First-principles data

compound  space group  theory  interband ε2 (0.5 eV)  interband ε2 (0.75 eV)  interband ε2 (1 eV)  interband ε2 (1.25 eV)  interband ε2 (1.5 eV)  interband ε2 (2 eV)
Nb8Zn  I4/mmm  r2SCAN  121  77  59  52  38  25